Formula & Symmetry & Functional & Volume per atom [Å³ per atom] \\
\hline
RhRu3Ge4 & R3, #146 & DFT-r2SCAN & 14 \\